DFT results

formula & symmetry & theory & result \\
\hline
KNaB2S4 & C2 & r2SCAN+rVV10 & cell volume V 323.7 Å³; number of formula units Z 2 \\
ZrAgGa5 & P4/mmm & r2SCAN & cell volume 127.6 Å³; number of atoms in the cell 7 \\
C13H11N & Pc & r2SCAN+rVV10 & conventional cell volume 467.0 Å³; number of formula units Z 2 \\
Sc2PoS2 & Immm & r2SCAN+rVV10 & cell volume 256.0 Å³; number of formula units Z 2 \\
KNaAl2Te4 & I422 & r2SCAN & cell volume V 498.5 Å³; number of atoms in the cell 16 \\
Y2Co3RuGe4 & P-4m2 & r2SCAN & conventional cell volume (10 atoms) 162.0 Å³ \\
Y3Au & Cmcm & r2SCAN & unit-cell volume (Z = 4) 459.8 Å³ \\
Cu4SiS5 & I-4 & r2SCAN & unit cell volume 347.8 Å³; number of formula units Z 2 \\
In3N2 & R-3m & r2SCAN+D3(BJ) & volume of the unit cell (hexagonal axes) 226.2 Å³; number of formula units Z 3 \\
LiAlI4 & P-4m2 & r2SCAN+rVV10 & unit-cell volume (6 atoms) 203.7 Å³ \\
Tl2ZnTe2 & Ibam & r2SCAN+rVV10 & cell volume V 658.4 Å³; number of atoms in the cell 20; volume per atom 32.92 Å³ \\
Ir2Ni12CuAg & Cmmm & r2SCAN & volume of the conventional unit cell (32 atoms) 371.1 Å³ \\
HfPdAgAl & F-43m & MACE-MPA-0 (machine-learned potential) & cell volume (16 atoms) 276.0 Å³ \\
LiBaMgGaGeN4 & P2/m & r2SCAN & volume of the conventional unit cell (Z = 2) 234.5 Å³; volume per atom 13.03 Å³ \\
VMoAs2 & Pmc21 & r2SCAN & cell volume 127.8 Å³; number of atoms in the cell 8 \\
TlCdBr3 & Pnma & PBE & unit cell volume 647.4 Å³; number of atoms in the cell 20 \\